Computed values

HSE06 hybrid DFT predicts that Rb₂Ag₂SnTe₄ [Fmm2] has a calculated least direct gap of 1.11 eV, a calculated band gap with spin-orbit coupling of 1.07 eV and a calculated least direct gap with spin-orbit coupling of 1.11 eV.